Q: What does r²SCAN give for YAg2Al2 (I4/mmm)?
A: The density of states at the Fermi level is 0.49 per eV per atom.

Task: estimate the r²SCAN result for ordered YCu2Ga0.5Al1.5 (P-4m2).
Answer: density of states at the Fermi level 0.45 per eV per atom

Q: What does r²SCAN give for SrRhGe (P213)?
A: The density of states at the Fermi level is 0.80 per eV per atom.

Q: What does r²SCAN give for Pt3Ga4 (C2/m)?
A: The density of states at the Fermi level is 0.35 per eV per atom.

Task: estimate the r²SCAN result for Ni5SnB (P4/mmm).
Answer: density of states at the Fermi level 0.66 per eV per atom

Q: What does r²SCAN give for La3Al2 (P4/mbm)?
A: The density of states at the Fermi level is 0.97 per eV per atom.

Task: estimate the r²SCAN result for TaFeNi (Imma).
Answer: density of states at the Fermi level 1.17 per eV per atom

Q: What does r²SCAN give for LaMg2Ag3 (P4/mmm)?
A: The density of states at the Fermi level is 0.51 per eV per atom.